Calculated properties

We ran DFT-PBEsol on Ta3In (space group P4/mmm) and found that its cell volume (Z = 1) is 73.44 Å³.

We ran DFT-r2SCAN on Y8MnFe4Sc2GaO24 (space group I41) and found that its cell volume (160 atoms) is 2029 Å³.

When Y2Cu2In (space group P4/mbm) is calculated with DFT-r2SCAN, the cell volume is 210.8 Å³ and the number of formula units Z is 2.

When ZnTaVO6 (space group Cm) is calculated with DFT-HSE06, the cell volume is 211.9 Å³ and the number of formula units Z is 2.

When Co2PdPt (space group Cmmm) is calculated with DFT-r2SCAN, the cell volume is 105.9 Å³ and the number of formula units Z is 2.

We ran SevenNet-l3i5 (machine-learned potential) on GaAlO3 (space group Cm) and found that its cell volume is 206.1 Å³ and its number of formula units Z is 4.

When Ca2MnAlS5 (space group Cmc21) is calculated with DFT-r2SCAN, the cell volume is 748.1 Å³, the number of atoms in the cell is 36 and the volume per atom is 20.78 Å³.

We ran DFT-r2SCAN on rock salt TlBr (space group Fm-3m) and found that its cell volume is 298.7 Å³ and its number of atoms in the cell is 8.

We ran rev-vdW-DF2 on ZrInAl2 (space group I-4m2) and found that its cell volume is 153.8 Å³, its number of atoms in the cell is 8 and its volume per atom is 19.22 Å³.

When Co4NiSi10 (space group I4/m) is calculated with DFT-PBEsol, the cell volume is 376.4 Å³ and the number of formula units Z is 2.

We ran PET-OMAD-S (machine-learned potential) on MgZnO2 (space group P3m1) and found that its cell volume (4 atoms) is 47.44 Å³ and its volume per atom is 11.86 Å³.

When Sr2LuFeO6 (space group Fm-3m) is calculated with DFT-PBEsol (remark: not the ground state), the cell volume (Z = 4) is 496.1 Å³.